Computed values

Formula & Space group & System & Functional & Remark & Result \\
\hline
trigonal NbSeS & P3m1 & - & MS0 & doubtful: it includes the strain energy of another functional's geometry & E$_f$ -0.90 eV atom⁻¹ \\
orthorhombic AlTaGe & Fdd2 & - & DFT-r2SCAN & - & G-modulus 101 GPa; Young's modulus 251 GPa; Poisson ratio 0.24; ρ$_{calc}$ 9.68 g cm⁻³; K 157 GPa; A^U 0.58 \\
monoclinic Mo$_2$Zn$_3$O$_9$ & P2$_1$/m & N at the O position, site 2e at 0.34 0.25 0.74, in the growth that favours it most & r2SCAN with HSE06 band edges & - & ΔH$_f$ (E$_F$ = E$_{VBM}$ + E$_g$/2) 2.90 eV \\
Bi2Sb2Te3 & R-3m & - & r2SCAN+rVV10, Reuss's bound at 300 K & - & bulk modulus (Reuss bound) at 300 K calculated with r²SCAN 29.3 GPa \\
orthorhombic Mn$_2$Si$_2$O$_7$ & Cmcm & - & r2SCAN+U & - & hole eff. mass (b direction) 4.3 m_e; hole mass along the a-axis 8.9 m_e; effective hole mass along the crystallographic c axis 19 m_e \\
orthorhombic RaNiCm$_2$O$_5$ & Immm & - & r2SCAN+U shifted to the HSE06 gap & - & refractive index extrapolated to infinite wavelength 2.14; ε$_∞$ 4.56; real refractive index (589 nm) 2.19; long-wavelength birefringence 0.038; birefringence at 589 nm 0.041; Abbe number 30 \\
tetragonal InTe & P4/m & - & r2SCAN+rVV10 & - & electronic DOS at the Fermi energy 0.26 per eV per atom \\
monoclinic In$_3$Rh$_2$MgCa$_2$ & Cm & - & DFT-r2SCAN & - & unscreened free-electron (Drude) plasma energy 4.06 eV; smallest principal Drude plasma energy ħω_p 2.15 eV; lowest bulk plasmon energy 11.65 eV; −ε′/ε″ (633 nm) 0.48; opaque-surface solar absorptance α$_{sol}$ 38 %; T$_{vis}$ of a 10 nm film 35 % \\
monoclinic IrNi$_2$Sr$_2$ & C2/c & - & DFT-r2SCAN & - & ρ × λ (worst axis) 35.9 ×10⁻¹⁶ Ω m² \\
trigonal Mn$_6$N & P-31m & -0.8% biaxial strain in the (0001) plane & SevenNet-l3i5 (machine-learned potential) & without LO-TO splitting & ω$_{max}$(Γ) 761 cm⁻¹ \\
monoclinic BeSiAsP & Cc & - & DFT-HSE06 & - & E$_f$ -0.37 eV atom⁻¹ \\
Cr3FeAl4 & P4/mmm & - & DFT-r2SCAN & not the ground state & unit-cell edge length a 3.037 Å; unit-cell parameter c 11.74 Å; ρ$_{calc}$ 4.903 g cm⁻³; ⟨d$_{NN}$⟩ 2.591 Å \\
trigonal FeNiRbF$_6$ & P312 & - & r2SCAN+U & - & hole eff. mass (ab plane) 33 m_e \\
cubic Al$_2$Co & Fm-3m & - & vdW-DF3-opt1 & - & elastic modulus C$_{44}$ 49.10 GPa; isotropic Poisson ratio (VRH) 0.314; polycrystalline longitudinal elastic wave velocity v$_l$ 6.745 km/s; transverse elastic wave velocity in the polycrystal 3.511 km/s; Debye temperature derived from elastic moduli 477.6 K \\
ScZrSe2 & Imm2 & - & DFT-r2SCAN & - & electronic DOS at the Fermi energy 0.33 per eV per atom \\
trigonal Be$_2$CaP$_2$ & P-3m1 & - & r2SCAN+rVV10 & - & net magnetic moment μ 0.00 μ_B/atom \\